DFT results

r2SCAN run on SrCo2Sn8 [Cccm], (001) surface, ending in Sr2Sn2 over Sn finished: electron work function = 3.26 eV
r2SCANh run on K15N16O16ClF32 [Cm] finished: formation energy per atom = -1.36 eV atom⁻¹